DFT results

formula	symmetry	functional	remark	result
Er2SiAt2	P-3m1, No. 164	r²SCAN+rVV10	4f levels left out	energy above hull 0.0 meV/atom; density 7.93 g/cm³; formation energy with spin-orbit coupling -1.073 eV/atom
C21H16O3	P21	r²SCAN+rVV10	-	energy above hull 189 meV/atom; cohesive energy 5.33 eV/atom; density 1.48 g/cm³